DFT results

- MoAsP (C2/m): PET-OMAD-S (machine-learned potential) lowest optical phonon frequency at Γ (imaginary shown as negative) 136.4 cm-1, mean linear expansion coefficient α at 300 K 8.131 ppm/°C, average Grüneisen parameter at 300 K 1.593, constant-pressure heat capacity at 300 K 67.95 J/(mol K), S(298.15 K) 76.83 J/(mol K)
- SrTa2O6 (P-31m): PET-OMAD-S (machine-learned potential) lowest optical phonon frequency at Γ (imaginary shown as negative) 39.09 cm-1, mean linear expansion coefficient α at 300 K 6.788 ppm/°C, average Grüneisen parameter at 300 K 0.754, constant-pressure heat capacity at 300 K 173.79 J/(mol K), S(298.15 K) 205.02 J/(mol K)
- Sn2GeSi7 (Imm2): r²SCAN lowest optical phonon frequency at Γ (imaginary shown as negative) 58.04 cm-1, mean linear expansion coefficient α at 300 K 3.246 ppm/°C, average Grüneisen parameter at 300 K 0.507, constant-pressure heat capacity at 300 K 212.2 J/(mol K), S(298.15 K) 253.2 J/(mol K)
- Hf2Pd (I4/mmm): GGA-PBEsol lowest optical phonon frequency at Γ (imaginary shown as negative) 115.9 cm-1, mean linear expansion coefficient α at 300 K 9.654 ppm/°C, average Grüneisen parameter at 300 K 1.969, constant-pressure heat capacity at 300 K 75.48 J/(mol K), S(298.15 K) 127.14 J/(mol K)
- Ir2Rh (Immm): r²SCAN lowest optical phonon frequency at Γ (imaginary shown as negative) 128.6 cm-1, mean linear expansion coefficient α at 300 K 6.809 ppm/°C, average Grüneisen parameter at 300 K 2.467, constant-pressure heat capacity at 300 K 74.40 J/(mol K), S(298.15 K) 102.06 J/(mol K)
- MgSnO3 (R32): PET-OMAD-S (machine-learned potential) lowest optical phonon frequency at Γ (imaginary shown as negative) 193.4 cm-1, mean linear expansion coefficient α at 300 K 7.657 ppm/°C, average Grüneisen parameter at 300 K 1.269, constant-pressure heat capacity at 300 K 95.85 J/(mol K), S(298.15 K) 84.30 J/(mol K)
- ScGaAl2N4 (P2/m): r²SCAN lowest optical phonon frequency at Γ (imaginary shown as negative) 157.4 cm-1, mean linear expansion coefficient α at 300 K 8.297 ppm/°C, average Grüneisen parameter at 300 K 1.948, constant-pressure heat capacity at 300 K 144.08 J/(mol K), S(298.15 K) 111.60 J/(mol K)
- HgInPSe (R3m): GGA-PBEsol lowest optical phonon frequency at Γ (imaginary shown as negative) 30.84 cm-1, mean linear expansion coefficient α at 300 K 4.715 ppm/°C, average Grüneisen parameter at 300 K 0.571, constant-pressure heat capacity at 300 K 94.04 J/(mol K), S(298.15 K) 162.32 J/(mol K)
- Mg3Ca (Pm-3m): GGA-PBEsol lowest optical phonon frequency at Γ (imaginary shown as negative) 143.2 cm-1, mean linear expansion coefficient α at 300 K 23.60 ppm/°C, average Grüneisen parameter at 300 K 1.434, constant-pressure heat capacity at 300 K 100.08 J/(mol K), S(298.15 K) 141.84 J/(mol K)
- Zr3In (Pm-3n): r²SCAN lowest optical phonon frequency at Γ (imaginary shown as negative) 95.99 cm-1, mean linear expansion coefficient α at 300 K 8.952 ppm/°C, average Grüneisen parameter at 300 K 1.489, constant-pressure heat capacity at 300 K 100.16 J/(mol K), S(298.15 K) 152.56 J/(mol K)
- InAl2N3 (Cmc2_1): r²SCAN lowest optical phonon frequency at Γ (imaginary shown as negative) 132.5 cm-1, mean linear expansion coefficient α at 300 K 3.324 ppm/°C, average Grüneisen parameter at 300 K 0.810, constant-pressure heat capacity at 300 K 98.88 J/(mol K), S(298.15 K) 81.48 J/(mol K)
- La4O (Pm-3m): r²SCAN lowest optical phonon frequency at Γ (imaginary shown as negative) 69.36 cm-1, mean linear expansion coefficient α at 300 K 13.10 ppm/°C, average Grüneisen parameter at 300 K 1.267, constant-pressure heat capacity at 300 K 126.25 J/(mol K), S(298.15 K) 235.55 J/(mol K)
- GaVO4 (Cmcm): GGA-PBEsol lowest optical phonon frequency at Γ (imaginary shown as negative) 148.1 cm-1, mean linear expansion coefficient α at 300 K 6.370 ppm/°C, average Grüneisen parameter at 300 K 0.720, constant-pressure heat capacity at 300 K 109.14 J/(mol K), S(298.15 K) 102.84 J/(mol K), mean clamped-ion dielectric constant 4.442
- CdSiN2 (I-42d): GGA-PBEsol lowest optical phonon frequency at Γ (imaginary shown as negative) 124.9 cm-1, mean linear expansion coefficient α at 300 K 3.967 ppm/°C, average Grüneisen parameter at 300 K 0.948, constant-pressure heat capacity at 300 K 67.08 J/(mol K), S(298.15 K) 67.32 J/(mol K)
- GeSi3O8 (C2/m): PET-OMAD-S (machine-learned potential) lowest optical phonon frequency at Γ (imaginary shown as negative) 192.7 cm-1, mean linear expansion coefficient α at 300 K 4.643 ppm/°C, average Grüneisen parameter at 300 K 1.207, constant-pressure heat capacity at 300 K 181.0 J/(mol K), S(298.15 K) 116.38 J/(mol K)
- Al4PAs3 (I-42m): GGA-PBEsol lowest optical phonon frequency at Γ (imaginary shown as negative) 98.89 cm-1, mean clamped-ion dielectric constant 9.222, mean linear expansion coefficient α at 300 K 3.277 ppm/°C, average Grüneisen parameter at 300 K 0.460, constant-pressure heat capacity at 300 K 174.08 J/(mol K), S(298.15 K) 210.00 J/(mol K)